Simulation summary

crystal, symmetry, system, method, scalar surface stress ½ Tr f (positive if tensile) [N/m]
CuBa2TeO6 (010) surface, P-1, "Ba-terminated, with O beneath", r2SCAN meta-GGA, 0.7
B2 FeTi (110) surface, -, "FeTi-terminated, with FeTi beneath", r2SCAN meta-GGA, 2.9